{"compound": "chalcopyrite beryllium silicon nitride", "system": "N-site vacancy (V_N)", "method": "r2SCAN with HSE06 band edges", "ε(2+/3+) − E_v [eV]": 0.85, "E_c − ε(2+/3+) [eV]": 4.02, "ε(+/2+) − E_v [eV]": 0.88, "E_c − ε(+/2+) [eV]": 3.99, "ε(0/+) − E_v [eV]": 4.63, "donor ionization energy (0/+) [eV]": 0.24}